{"formula": "Rh6ZnPt", "sg": "Cmmm, No. 65", "xc": "DFT (PBEsol)", "unit-cell volume (Z = 2) [Å³]": 218.3, "volume per atom [Å³]": 13.65}
{"formula": "GeSbTe3", "sg": "P21/m, No. 11", "xc": "r²SCAN+rVV10", "unit-cell volume (10 atoms) [Å³]": 303.6}
{"formula": "Co3Mn7O16", "sg": "Pm, No. 6", "xc": "r²SCAN+U", "unit-cell volume (Z = 1) [Å³]": 267.0}
{"formula": "FeB-type YCu", "xc": "PET-OMat-S (machine-learned potential)", "unit-cell volume (8 atoms) [Å³]": 172.1}
{"formula": "Pb2CdCl6", "sg": "I4/mmm, No. 139", "xc": "PET-OMAD-S (machine-learned potential)", "unit-cell volume (Z = 2) [Å³]": 466.9}
{"formula": "ordered SrHf0.25Zr0.25Ti0.5O3", "sg": "Pmm2, No. 25", "xc": "DFT (PBEsol)", "unit-cell volume (20 atoms) [Å³]": 261.4}
{"formula": "La7Sb3As6", "sg": "Fm-3m", "xc": "r2SCAN meta-GGA", "unit-cell volume [Å³]": 1975, "number of atoms in the cell": 64, "volume per atom [Å³]": 30.86}
{"formula": "NbVN2", "sg": "Pmm2, No. 25", "xc": "r2SCAN meta-GGA", "unit-cell volume (4 atoms) [Å³]": 38.91, "volume per atom [Å³]": 9.728}
{"formula": "LuAgSe2", "sg": "P212121", "xc": "r²SCAN+rVV10", "unit-cell volume [Å³]": 377.1, "number of atoms in the cell": 16}
{"formula": "KLu2NbO6", "sg": "C2/m, No. 12", "xc": "DFT (PBEsol)", "unit-cell volume (Z = 4) [Å³]": 529.5}
{"formula": "ordered LiBa0.5Ca0.5Sb", "sg": "P-3m1, No. 164", "xc": "DFT (PBEsol)", "remark": "doubtful: it relaxed to a cell whose proportions differ from the given one's by over 8%", "unit-cell volume (6 atoms) [Å³]": 161.6}
{"formula": "VB3Si", "sg": "P21/c", "xc": "DFT (PBE)", "unit-cell volume [Å³]": 186.8, "number of atoms in the cell": 20}
{"formula": "YAg2Al", "sg": "Fm-3m, No. 225", "xc": "HSE06 hybrid DFT", "unit-cell volume (Z = 4) [Å³]": 317.9}
{"formula": "Ca4Zr3O10", "sg": "I4/mmm", "xc": "mBEEF", "unit-cell volume [Å³]": 481.1, "number of formula units Z": 2}
{"formula": "Ba2CN2BrI", "sg": "P1, No. 1", "xc": "DFT (PBEsol)", "remark": "doubtful: it relaxed to a cell whose proportions differ from the given one's by over 8%", "unit-cell volume [Å³]": 194.5, "number of atoms in the cell": 7, "volume per atom [Å³]": 27.79}
{"formula": "ScSbSe3", "sg": "R3m, No. 160", "xc": "vdW-DF3-opt2", "unit-cell volume (hexagonal axes, 15 atoms) [Å³]": 378.4, "volume per atom [Å³]": 25.23}
{"formula": "NaMgRhH6", "sg": "F-43m, No. 216", "xc": "r²SCAN+SOC", "unit-cell volume (36 atoms) [Å³]": 314.0}
{"formula": "KS", "sg": "P63/mmc", "xc": "DFT (PBEsol)", "unit-cell volume (8 atoms) [Å³]": 233.8}
{"formula": "Sr2HgBi2", "sg": "Ibam, No. 72", "xc": "PBE+D3", "unit-cell volume [Å³]": 723.4, "number of atoms in the cell": 20, "volume per atom [Å³]": 36.17}
{"formula": "ordered Hg0.25Cd0.75S0.25Te0.75", "sg": "P3m1, No. 156", "xc": "HSE12", "unit-cell volume [Å³]": 260.5, "number of atoms in the cell": 8}
{"formula": "K2Ce(PO4)2", "sg": "I41/amd", "xc": "rVV10", "unit-cell volume [Å³]": 853.3, "number of atoms in the cell": 52}
{"formula": "Y2GeSiO7", "sg": "C2/m", "xc": "PET-OMAD-S (machine-learned potential)", "unit-cell volume [Å³]": 592.8, "number of atoms in the cell": 44, "volume per atom [Å³]": 13.47}
{"formula": "Zn2InCr3S8", "sg": "R-3m, No. 166", "xc": "r2SCAN meta-GGA", "unit-cell volume (hexagonal axes) [Å³]": 788.8, "number of formula units Z": 3, "volume per atom [Å³]": 18.78}
{"formula": "FeCoAs2", "sg": "Pmn21, No. 31", "xc": "PET-OMAD-S (machine-learned potential)", "unit-cell volume (Z = 2) [Å³]": 103.2, "volume per atom [Å³]": 12.89}